First-principles data

When orthorhombic ThRu₂SiC (space group Cmcm, No. 63) is calculated with r²SCAN, the energy above the convex hull is 0.0 meV atom⁻¹, the cohesive energy is 6.84 eV atom⁻¹, the density of states at the Fermi energy is 0.37 per eV per atom, the bare electronic specific heat coefficient γ is 4.30 mJ/(mol K²), the density ρ is 9.97 g/cm³ and the DFT+SOC formation energy is -0.679 eV atom⁻¹. When cubic Ca₅B₃N₆ (space group Im-3m, No. 229) is calculated with r²SCAN, the energy above the convex hull is 41 meV atom⁻¹, the cohesive energy is 5.39 eV atom⁻¹, the density of states at the Fermi energy is 0.38 per eV per atom, the bare electronic specific heat coefficient γ is 12.5 mJ/(mol K²) and the density ρ is 2.66 g/cm³. When cubic ReBe₂₂ intermetallic (space group Fd-3m, No. 227) is calculated with r²SCAN, the energy above the convex hull is 0.0 meV atom⁻¹, the cohesive energy is 4.03 eV atom⁻¹, the density of states at the Fermi energy is 0.15 per eV per atom, the bare electronic specific heat coefficient γ is 8.0 mJ/(mol K²), the density ρ is 3.37 g/cm³ and the DFT+SOC formation energy is -0.065 eV atom⁻¹. Experiment gives it a density of 3.304 g/cm³ (X-ray density). We ran r²SCAN on monoclinic lanthanum nitride LaN₂ (space group C2/c, No. 15) and found that its energy above the convex hull is 0.0 meV atom⁻¹, its cohesive energy is 5.55 eV atom⁻¹, its density of states at the Fermi energy is 0.50 per eV per atom, its bare electronic specific heat coefficient γ is 3.54 mJ/(mol K²) and its density ρ is 6.31 g/cm³.